r²SCAN+rVV10 with HSE06 band edges run on AgI(110)/HgF₂(110) heterointerface finished: VBO (AgI − HgF₂) = 1.89 eV, CBO (AgI − HgF₂) = 1.68 eV
r²SCAN+rVV10 with HSE06 band edges run on P-3m1 SrZn2P2(0001) on R-3m RbTbS2(0001) (remark: 4f levels left out) finished: VBO (SrZn₂P₂ − RbTbS₂) = -1.08 eV, CBO (SrZn₂P₂ − RbTbS₂) = -2.76 eV
r²SCAN+rVV10 with HSE06 band edges run on Cs₂PtCl₆(100)/trigonal GeO₂(101̄1) heterointerface finished: VBO (Cs₂PtCl₆ − GeO₂) = 3.04 eV
r²SCAN+rVV10 with HSE06 band edges run on HfO₂(001) (Pbca)/Rb₂TeCl₆(100) heterointerface, lattice match 2 finished: VBO (HfO₂ − Rb₂TeCl₆) = -0.110 eV, CBO (HfO₂ − Rb₂TeCl₆) = 2.82 eV
r²SCAN+rVV10 with HSE06 band edges run on I41/amd HfSiO4(110) on P4/nmm LaOF(001) finished: VBO (HfSiO₄ − LaOF) = -0.684 eV, CBO (HfSiO₄ − LaOF) = 0.212 eV
r²SCAN+rVV10 with HSE06 band edges run on Fm-3m BaO(100) on I-4 Cu2ZnSnS4(001), fit 2 finished: VBO (BaO − Cu₂ZnSnS₄) = -0.941 eV, CBO (BaO − Cu₂ZnSnS₄) = 0.956 eV
r²SCAN+rVV10 with HSE06 band edges run on P-3m1 Ge2Sb2Te5(0001) on P-3m1 Ac2O3(0001) finished: VBO (Ge₂Sb₂Te₅ − Ac₂O₃) = 1.44 eV, CBO (Ge₂Sb₂Te₅ − Ac₂O₃) = -3.10 eV
r²SCAN+rVV10 with HSE06 band edges run on KAgO(101)/MoSe₂(0001) heterointerface finished: VBO (KAgO − MoSe₂) = 0.342 eV, CBO (KAgO − MoSe₂) = 1.90 eV
r²SCAN+rVV10 with HSE06 band edges run on Fm-3m PbF2(110) on F-43m BeS(110) finished: VBO (PbF₂ − BeS) = -1.72 eV, CBO (PbF₂ − BeS) = -0.373 eV
r²SCAN+rVV10 with HSE06 band edges run on Immm Li2PdO2(011) on Pm-3m RbMnF3(111) finished: VBO (Li₂PdO₂ − RbMnF₃) = 0.936 eV, CBO (Li₂PdO₂ − RbMnF₃) = -1.30 eV
r²SCAN+rVV10 with HSE06 band edges run on R-3m NaYS2(10-14) on Fm-3m LiBr(100) finished: VBO (NaYS₂ − LiBr) = 0.82 eV, CBO (NaYS₂ − LiBr) = -2.13 eV
r²SCAN+rVV10 with HSE06 band edges run on AgAlSe₂(110)/Ge(111) heterointerface finished: VBO (AgAlSe₂ − Ge) = -1.60 eV, CBO (AgAlSe₂ − Ge) = 0.0394 eV
r²SCAN+rVV10 with HSE06 band edges run on trigonal La₂O₃(0001)/Mg₂Sn(110) heterointerface finished: VBO (La₂O₃ − Mg₂Sn) = -3.93 eV, CBO (La₂O₃ − Mg₂Sn) = 1.30 eV
r²SCAN+rVV10 with HSE06 band edges run on KPrO₂(101̄4)/InAs(110) heterointerface (remark: 4f levels left out) finished: VBO (KPrO₂ − InAs) = -1.31 eV, CBO (KPrO₂ − InAs) = 3.42 eV
r²SCAN+rVV10 with HSE06 band edges run on SrF₂(111)/BaTe(100) heterointerface finished: VBO (SrF₂ − BaTe) = -5.17 eV, CBO (SrF₂ − BaTe) = 1.85 eV
hybrid DFT (HSE06) run on MgSiAs₂(101)/AgAlS₂(101) heterointerface, lattice match 3 (remark: this method missed its lab check) finished: VBO (MgSiAs₂ − AgAlS₂) = 0.54 eV, CBO (MgSiAs₂ − AgAlS₂) = -0.90 eV
r²SCAN+rVV10 with HSE06 band edges run on Cu₂O(111)/cubic ZrO₂(111) heterointerface finished: VBO (Cu₂O − ZrO₂) = 2.34 eV, CBO (Cu₂O − ZrO₂) = -0.70 eV
r²SCAN+rVV10 with HSE06 band edges run on Rb₂Se(110)/GaAs(110) heterointerface finished: VBO (Rb₂Se − GaAs) = -1.61 eV, CBO (Rb₂Se − GaAs) = -0.285 eV
r²SCAN+rVV10 with HSE06 band edges run on Hg₂GeSe₄(001)/PbS(100) heterointerface finished: VBO (Hg₂GeSe₄ − PbS) = -1.07 eV
r²SCAN+rVV10 with HSE06 band edges run on monoclinic HfO₂(101̄)/hexagonal BN(0001) heterointerface finished: VBO (HfO₂ − BN) = -1.07 eV, CBO (HfO₂ − BN) = -0.918 eV
r²SCAN+rVV10 with HSE06 band edges run on ZrS₃(001)/ZrSiO₄(110) heterointerface finished: VBO (ZrS₃ − ZrSiO₄) = 2.58 eV, CBO (ZrS₃ − ZrSiO₄) = -1.94 eV
r²SCAN+rVV10 with HSE06 band edges run on Cmcm Ta3N5(110) on P4/nmm WO3(001) finished: VBO (Ta₃N₅ − WO₃) = 1.84 eV, CBO (Ta₃N₅ − WO₃) = 2.41 eV
r²SCAN+rVV10 with HSE06 band edges run on ZnAl₂S₄(111)/cubic HfO₂(111) heterointerface, lattice match 2 finished: VBO (ZnAl₂S₄ − HfO₂) = 1.74 eV, CBO (ZnAl₂S₄ − HfO₂) = -0.283 eV
r²SCAN+rVV10 with HSE06 band edges run on InSe(0001) (P6̄m2)/SiO₂(001) (I4̄2d) heterointerface finished: VBO (InSe − SiO₂) = 3.50 eV, CBO (InSe − SiO₂) = -3.22 eV